Simulation summary

Calculations on monoclinic Mg<sub>2</sub>Rh<sub>2</sub>Ga<sub>3</sub> in C2/m, no. 12 with DFT-r2SCAN yield a cell volume V of 231.7 Å³ and a number of atoms in the cell of 14. Calculations on orthorhombic Pd<sub>2</sub>Si in Pnnm, no. 58 with DFT-PBEsol yield a cell volume of 86.90 Å³ and a number of formula units Z of 2.